1. silicon disulfide (space group P2₁/c, no. 14), F atom occupying a S lattice site, 4e site at (0.25, 0.14, 0.49), most favorable growth conditions for the defect: r2SCAN+rVV10 with HSE06 band edges formation energy (EF = Eg/2) 1.73 eV